r2SCAN with HSE06 band edges predicts that an oxygen substitutional on phosphorus in Ca3Al2P4 (C2/c, monoclinic) (Wyckoff site 8f, x = 0.16, y = 0.09, z = 0.94, optimal growth conditions for forming this defect) (remark: further charges may be stable) has an E_form at the VBM (q = +1) of 0.08 eV, an E_form at the VBM (q = 0) of 1.86 eV and an E_form at the VBM (q = -1) of 3.55 eV. r2SCAN with HSE06 band edges predicts that a gallium-on-silver antisite in silver gallium sulfide (Pna21, orthorhombic) (growth conditions most conducive to defect formation) (remark: further charges may be stable) has an E_form at the VBM (q = +2) of -1.41 eV, an E_form at the VBM (q = +1) of 0.06 eV and an E_form at the VBM (q = 0) of 1.51 eV. r2SCAN with HSE06 band edges predicts that a sodium interstitial in NaZnP (P4/nmm, tetragonal) (growth conditions most conducive to defect formation) has an E_form at the VBM (q = +1) of 0.66 eV and an E_form at the VBM (q = 0) of 2.41 eV. r2SCAN with HSE06 band edges gives the copper interstitial in paratellurite (tellurium dioxide) (growth conditions most conducive to defect formation) an E_form at the VBM (q = +3) of -2.40 eV, an E_form at the VBM (q = +2) of -2.17 eV, an E_form at the VBM (q = +1) of -0.69 eV, an E_form at the VBM (q = 0) of 2.55 eV and an E_form at the VBM (q = -1) of 5.06 eV. r2SCAN with HSE06 band edges predicts that a nitrogen substitutional on oxygen in BaSr2O3 (P-3m1, trigonal) (Wyckoff 2d, x = 1/3, y = 2/3, z = 0.82, chemical potentials most favourable to this defect) (remark: further charges may be stable) has an E_form at the VBM (q = 0) of 1.29 eV and an E_form at the VBM (q = -1) of 3.82 eV. r2SCAN+rVV10 with HSE06 band edges predicts that In vacancy in InTe (R3m) (site 3a at 0 0 0.1, in the growth that favours it most) (remark: further charges may be stable) has an E_form at the VBM (q = 0) of 1.31 eV, an E_form at the VBM (q = -1) of 1.34 eV, an E_form at the VBM (q = -2) of 2.29 eV and an E_form at the VBM (q = -3) of 3.37 eV. r2SCAN with HSE06 band edges gives a vacancy on the strontium sublattice in double perovskite Sr2ZnMoO6 (I4/m, tetragonal) (growth conditions most conducive to defect formation) (remark: further charges may be stable) an E_form at the VBM (q = +3) of 1.33 eV, an E_form at the VBM (q = +2) of 2.21 eV, an E_form at the VBM (q = +1) of 3.37 eV, an E_form at the VBM (q = 0) of 4.37 eV and an E_form at the VBM (q = -2) of 6.32 eV. r2SCAN with HSE06 band edges predicts that a magnesium substitutional on lanthanum in lanthanum calcium oxyborate (Cm, monoclinic) (growth conditions most conducive to defect formation) has an E_form at the VBM (q = +2) of 2.03 eV, an E_form at the VBM (q = 0) of 2.09 eV and an E_form at the VBM (q = -1) of 3.55 eV. r2SCAN+rVV10 with HSE06 band edges gives Nd on Sn's site in TiSnO3 (P21/m) (in the growth that favours it most) (remark: further charges may be stable) an E_form at the VBM (q = 0) of 1.90 eV. r2SCAN with HSE06 band edges predicts that a fluorine substitutional on oxygen in BaSbO2Cl (Cmcm, orthorhombic) (growth conditions most conducive to defect formation) (remark: further charges may be stable) has an E_form at the VBM (q = +1) of -0.83 eV, an E_form at the VBM (q = 0) of 2.04 eV and an E_form at the VBM (q = -1) of 4.62 eV. r2SCAN with HSE06 band edges gives a lithium substitutional on calcium in NaCaSiO3(OH) (P21, monoclinic) (growth conditions most conducive to defect formation) (remark: further charges may be stable) an E_form at the VBM (q = 0) of 1.69 eV and an E_form at the VBM (q = -1) of 3.64 eV. r2SCAN with HSE06 band edges predicts that an oxygen interstitial in Ca5(BO3)3F (Cm, monoclinic) (growth conditions most conducive to defect formation) has an E_form at the VBM (q = +1) of 1.66 eV, an E_form at the VBM (q = 0) of 2.44 eV, an E_form at the VBM (q = -1) of 4.80 eV and an E_form at the VBM (q = -2) of 6.91 eV. r2SCAN with HSE06 band edges predicts that a titanium substitutional on tantalum in BaTaF7 (Pa-3, cubic) (growth conditions most conducive to defect formation) (remark: further charges may be stable) has an E_form at the VBM (q = 0) of 1.85 eV, an E_form at the VBM (q = -1) of 4.20 eV and an E_form at the VBM (q = -2) of 11.57 eV. r2SCAN with HSE06 band edges predicts that N on Se's site in Cu2GaAlSe2S2 (C2) (in the growth that favours it most) (remark: further charges may be stable) has an E_form at the VBM (q = 0) of 2.38 eV and an E_form at the VBM (q = -1) of 2.84 eV. r2SCAN with HSE06 band edges gives a phosphorus substitutional on sulfur in Na6MgS4 (P63mc, hexagonal) (growth environment in which the defect forms most readily, lattice site 2b (1/3, 2/3, 0.06)) an E_form at the VBM (q = +3) of -1.09 eV, an E_form at the VBM (q = +2) of -0.39 eV, an E_form at the VBM (q = +1) of 0.34 eV, an E_form at the VBM (q = 0) of 1.37 eV and an E_form at the VBM (q = -1) of 3.25 eV. r2SCAN with HSE06 band edges predicts that the hydrogen interstitial in Ca5ZnO6 (C2/m, monoclinic) (growth conditions most conducive to defect formation) has an E_form at the VBM (q = +1) of -1.76 eV, an E_form at the VBM (q = 0) of 2.45 eV and an E_form at the VBM (q = -1) of 5.71 eV.